{"formula": "Li3NiMn3O8", "sg": "P-1", "xc": "r2SCAN+U shifted to the HSE06 gap", "computed onset–gap separation (E_onset − E_gap) [eV]": 0.81, "direct absorption onset at α = 10 μm⁻¹ [eV]": 3.93, "direct absorption coefficient at 589 nm [per μm]": 0.00, "ideal solar conversion efficiency of a 0.5 micron thick PV cell without phonon-assisted absorption [%]": 5.0}
{"formula": "MnPtPaO6", "sg": "C2/c", "xc": "r2SCAN shifted to the HSE06 gap", "computed onset–gap separation (E_onset − E_gap) [eV]": 0.32, "direct absorption onset at α = 10 μm⁻¹ [eV]": 2.31, "direct absorption coefficient at 589 nm [per μm]": 0.00, "ideal solar conversion efficiency of a 0.5 micron thick PV cell without phonon-assisted absorption [%]": 14.2}
{"formula": "Gd6IrO12", "sg": "R-3", "xc": "r2SCAN shifted to the HSE06 gap", "computed onset–gap separation (E_onset − E_gap) [eV]": 0.04, "direct absorption onset at α = 10 μm⁻¹ [eV]": 2.76, "direct absorption coefficient at 589 nm [per μm]": 0.00, "ideal solar conversion efficiency of a 0.5 micron thick PV cell without phonon-assisted absorption [%]": 19.4}
{"formula": "KSr2USe5", "sg": "Immm", "xc": "r2SCAN+rVV10 shifted to the HSE06 gap", "computed onset–gap separation (E_onset − E_gap) [eV]": 0.13, "direct absorption onset at α = 10 μm⁻¹ [eV]": 2.18, "direct absorption coefficient at 589 nm [per μm]": 6.0, "ideal solar conversion efficiency of a 0.5 micron thick PV cell without phonon-assisted absorption [%]": 26.1}
{"formula": "Li2YbGeO2S2", "sg": "C2", "xc": "r2SCAN shifted to the HSE06 gap", "computed onset–gap separation (E_onset − E_gap) [eV]": 0.23, "direct absorption onset at α = 10 μm⁻¹ [eV]": 2.77, "direct absorption coefficient at 589 nm [per μm]": 0.00, "ideal solar conversion efficiency of a 0.5 micron thick PV cell without phonon-assisted absorption [%]": 11.8}
{"formula": "Ca2HfSnN4", "sg": "P2/m", "xc": "r2SCAN shifted to the HSE06 gap", "computed onset–gap separation (E_onset − E_gap) [eV]": 0.22, "direct absorption onset at α = 10 μm⁻¹ [eV]": 3.05, "direct absorption coefficient at 589 nm [per μm]": 0.00, "ideal solar conversion efficiency of a 0.5 micron thick PV cell without phonon-assisted absorption [%]": 11.6}
{"formula": "BeCdSi2P4", "sg": "I-4", "xc": "r2SCAN shifted to the HSE06 gap", "computed onset–gap separation (E_onset − E_gap) [eV]": 0.53, "direct absorption onset at α = 10 μm⁻¹ [eV]": 3.01, "direct absorption coefficient at 589 nm [per μm]": 0.036, "ideal solar conversion efficiency of a 0.5 micron thick PV cell without phonon-assisted absorption [%]": 11.0}
{"formula": "Tl3YPu2Te6", "sg": "C2/m", "xc": "r2SCAN+rVV10 shifted to the HSE06 gap", "computed onset–gap separation (E_onset − E_gap) [eV]": 0.31, "direct absorption onset at α = 10 μm⁻¹ [eV]": 2.66, "direct absorption coefficient at 589 nm [per μm]": 5.3, "ideal solar conversion efficiency of a 0.5 micron thick PV cell without phonon-assisted absorption [%]": 24.0}
{"formula": "KCuRuF6", "sg": "C2", "xc": "r2SCAN shifted to the HSE06 gap", "computed onset–gap separation (E_onset − E_gap) [eV]": 0.01, "direct absorption onset at α = 10 μm⁻¹ [eV]": 2.26, "direct absorption coefficient at 589 nm [per μm]": 0.00}
{"formula": "Bi2MgSe4", "sg": "R-3m", "xc": "r2SCAN+rVV10 shifted to the HSE06 gap", "computed onset–gap separation (E_onset − E_gap) [eV]": 0.58, "direct absorption onset at α = 10 μm⁻¹ [eV]": 2.35, "direct absorption coefficient at 589 nm [per μm]": 6.4, "ideal solar conversion efficiency of a 0.5 micron thick PV cell without phonon-assisted absorption [%]": 21.3}
{"formula": "MoBr2Cl3", "sg": "P-1", "xc": "r2SCAN+U+rVV10 shifted to the HSE06 gap", "computed onset–gap separation (E_onset − E_gap) [eV]": 0.07, "direct absorption onset at α = 10 μm⁻¹ [eV]": 1.27, "direct absorption coefficient at 589 nm [per μm]": 16, "ideal solar conversion efficiency of a 0.5 micron thick PV cell without phonon-assisted absorption [%]": 30.5}
{"formula": "BiMgAtO6", "sg": "P312", "xc": "r2SCAN shifted to the HSE06 gap with spin–orbit coupling", "computed onset–gap separation (E_onset − E_gap) [eV]": 0.08, "direct absorption onset at α = 10 μm⁻¹ [eV]": 1.72, "direct absorption coefficient at 589 nm [per μm]": 23, "ideal solar conversion efficiency of a 0.5 micron thick PV cell without phonon-assisted absorption [%]": 28.4}
{"formula": "BaAs2P", "sg": "C2/m", "xc": "r2SCAN+rVV10 shifted to the HSE06 gap", "computed onset–gap separation (E_onset − E_gap) [eV]": 0.70, "direct absorption onset at α = 10 μm⁻¹ [eV]": 1.97, "direct absorption coefficient at 589 nm [per μm]": 17, "ideal solar conversion efficiency of a 0.5 micron thick PV cell without phonon-assisted absorption [%]": 14.3}
{"formula": "AuInSe2", "sg": "C2", "xc": "r2SCAN+rVV10 shifted to the HSE06 gap", "computed onset–gap separation (E_onset − E_gap) [eV]": 0.21, "direct absorption onset at α = 10 μm⁻¹ [eV]": 2.71, "direct absorption coefficient at 589 nm [per μm]": 0.00, "ideal solar conversion efficiency of a 0.5 micron thick PV cell without phonon-assisted absorption [%]": 12.0}
{"formula": "thulium manganite", "sg": "Pnma", "xc": "r2SCAN+U shifted to the HSE06 gap", "remark": "4f levels left out", "computed onset–gap separation (E_onset − E_gap) [eV]": 0.77, "direct absorption onset at α = 10 μm⁻¹ [eV]": 2.96, "direct absorption coefficient at 589 nm [per μm]": 0.026, "ideal solar conversion efficiency of a 0.5 micron thick PV cell without phonon-assisted absorption [%]": 6.4}
{"formula": "Rb2PtPo2", "sg": "Immm", "xc": "r2SCAN shifted to the HSE06 gap with spin–orbit coupling", "computed onset–gap separation (E_onset − E_gap) [eV]": 1.03, "direct absorption onset at α = 10 μm⁻¹ [eV]": 1.87, "ideal solar conversion efficiency of a 0.5 micron thick PV cell without phonon-assisted absorption [%]": 5.2}